First-principles data

VW5Cr4 [P4/mmm] was studied in r²SCAN (remark: metallic, and in good metals electrons carry most of the heat), where its bulk over shear modulus equals 2.23, its longitudinal sound speed equals 5.74 km/s, its transverse sound speed equals 3.04 km/s, its mean sound speed equals 3.40 km/s, its Debye temperature equals 421 K and its minimum lattice thermal conductivity equals 1.1 W/(m K). AgPd(SO4)2 [P-1] was studied in r²SCAN, where its bulk over shear modulus equals 2.09, its longitudinal sound speed equals 4.08 km/s, its transverse sound speed equals 2.20 km/s, its mean sound speed equals 2.46 km/s, its Debye temperature equals 320 K and its minimum lattice thermal conductivity equals 0.90 W/(m K). Y6Sb5S [C2/m] was studied in r2SCAN+rVV10 (remark: metallic, and in good metals electrons carry most of the heat), where its bulk over shear modulus equals 1.57, its longitudinal sound speed equals 4.71 km/s, its transverse sound speed equals 2.77 km/s, its mean sound speed equals 3.07 km/s, its Debye temperature equals 300 K and its minimum lattice thermal conductivity equals 0.62 W/(m K). Within r2SCAN+rVV10, InSbS [C2/m] is found to have a bulk over shear modulus of 1.74, a longitudinal sound speed of 2.62 km/s, a transverse sound speed of 1.50 km/s, a mean sound speed of 1.66 km/s, a Debye temperature of 160 K and a minimum lattice thermal conductivity of 0.33 W/(m K). CsH2Br3 [C2/c] was studied in r2SCAN+rVV10, where its bulk over shear modulus equals 2.36, its longitudinal sound speed equals 2.15 km/s, its transverse sound speed equals 1.12 km/s, its mean sound speed equals 1.25 km/s, its Debye temperature equals 124 K and its minimum lattice thermal conductivity equals 0.27 W/(m K). Within r2SCAN+rVV10, Cd4SeS3 [R3m] is found to have a bulk over shear modulus of 3.87, a longitudinal sound speed of 4.02 km/s, a transverse sound speed of 1.76 km/s, a mean sound speed of 1.99 km/s, a Debye temperature of 201 K and a minimum lattice thermal conductivity of 0.48 W/(m K). NiPd4Cu3 [P4/mmm] was studied in r²SCAN (remark: metallic, and in good metals electrons carry most of the heat), where its bulk over shear modulus equals 3.43, its longitudinal sound speed equals 4.76 km/s, its transverse sound speed equals 2.18 km/s, its mean sound speed equals 2.46 km/s, its Debye temperature equals 309 K and its minimum lattice thermal conductivity equals 0.91 W/(m K). Within r²SCAN, HfZr3Zn8 [P3m1] (remark: metallic, and in good metals electrons carry most of the heat) is found to have a bulk over shear modulus of 1.61, a longitudinal sound speed of 5.08 km/s, a transverse sound speed of 2.96 km/s, a mean sound speed of 3.28 km/s, a Debye temperature of 384 K and a minimum lattice thermal conductivity of 0.95 W/(m K).